DFT results

* lithium uranium oxide (LiU2O6) (Pnn2, orthorhombic): r2SCAN+U formation energy -3.12 eV per atom
* SrSiF6 (R-3, rhombohedral): SevenNet-0 (machine-learned potential) formation energy -3.47 eV per atom
* calcium mercury uranium sulfide (Ca2HgUS6) (R3, rhombohedral): r2SCAN+rVV10 formation energy -1.47 eV per atom
* hafnium zirconium indium nitride (HfZr3In4N8) (I4mm, tetragonal): PET-MAD-S 1.6 (machine-learned potential) formation energy -0.89 eV per atom